Calculations on ZrNi12In3 (space group P4/mmm, tetragonal) with r²SCAN yield an enthalpy of formation of -0.14 eV atom⁻¹.

With r²SCAN, we obtain for CaRhIrO6 (space group P-31c, trigonal) an enthalpy of formation of -1.39 eV atom⁻¹.